Crystal & Space group & Theory & Result \\
\hline
OV & Pm$\bar{3}$m & r2SCAN & conventional cell volume 59.34 Å³; number of atoms in the cell 6; volume per atom 9.890 Å³ \\
sulvanite-type Cu$_3$Te$_4$V & - & AM05 & conventional cell volume 203.0 Å³; number of formula units Z 1; volume per atom 25.38 Å³ \\